Computed values

compound, symmetry, system, method, Seebeck coefficient α with DOS-proportional scattering at an n-type carrier density of 10²⁰ cm⁻³ and 600 K [uV/K], Seebeck coefficient at 600 K and a hole concentration of 10²⁰ cm⁻³ (scattering rate proportional to the DOS) [uV/K]
LiH, No. 136, "temperature: 600, bands: hse06, doping: 20", "Boltzmann transport with scattering in proportion to the density of states (r²SCAN's bands fitted to HSE06's, with spin-orbit coupling)", -87, 236